DFT results

Zr5Sn3Ge (P63/mcm), 119Sn Mössbauer spectrum | r²SCAN | tin isomer shift referenced to SnO2 or CaSnO3: 1.70 mm/s | QS(Sn): 0.91 mm/s | electric field gradient Vzz at Sn: -10.0 ×10²¹ V/m² | EFG asymmetry parameter η at the Sn site: 0.80
Ca-Mg-Pt-Sn compound CaMgPtSn (Cmc21), 119Sn Mössbauer parameters | r²SCAN | tin isomer shift referenced to SnO2 or CaSnO3: 1.69 mm/s | QS(Sn): 0.42 mm/s | electric field gradient Vzz at Sn: -4.62 ×10²¹ V/m² | EFG asymmetry parameter η at the Sn site: 0.83
Sn2GeBr6 (P-3m1), 119Sn Mössbauer parameters | r²SCAN+rVV10 | tin isomer shift referenced to SnO2 or CaSnO3: 4.27 mm/s | QS(Sn): -0.07 mm/s | electric field gradient Vzz at Sn: 0.85 ×10²¹ V/m² | EFG asymmetry parameter η at the Sn site: 0.00
barium tin iodide Ba3SnI8 (C222), 119Sn Mössbauer parameters | r²SCAN+rVV10 | tin isomer shift referenced to SnO2 or CaSnO3: 4.05 mm/s | QS(Sn): 0.06 mm/s | electric field gradient Vzz at Sn: -0.73 ×10²¹ V/m² | EFG asymmetry parameter η at the Sn site: 0.05
tin bismuth arsenide SnBiAs (C2/m), 119Sn Mössbauer parameters | r²SCAN+rVV10 | tin isomer shift referenced to SnO2 or CaSnO3: 2.31 mm/s | QS(Sn): 0.10 mm/s | electric field gradient Vzz at Sn: -1.12 ×10²¹ V/m² | EFG asymmetry parameter η at the Sn site: 0.61
rubidium thallium tin iodide RbTl2Sn2I7 (Imm2), 119Sn Mössbauer parameters | r²SCAN+rVV10 | tin isomer shift referenced to SnO2 or CaSnO3: 3.68 mm/s | QS(Sn): 0.53 mm/s | electric field gradient Vzz at Sn: -5.91 ×10²¹ V/m² | EFG asymmetry parameter η at the Sn site: 0.69
lithium zinc tin sulfide Li2ZnSnS4 (Pc), 119Sn Mössbauer parameters | r²SCAN | tin isomer shift referenced to SnO2 or CaSnO3: 1.29 mm/s | QS(Sn): -0.07 mm/s | electric field gradient Vzz at Sn: 0.81 ×10²¹ V/m² | EFG asymmetry parameter η at the Sn site: 0.84
Ca-Mg-Sn compound CaMgSn (Pnma), 119Sn Mössbauer parameters | r²SCAN | tin isomer shift referenced to SnO2 or CaSnO3: 1.77 mm/s | QS(Sn): -0.64 mm/s | electric field gradient Vzz at Sn: 7.63 ×10²¹ V/m² | EFG asymmetry parameter η at the Sn site: 0.23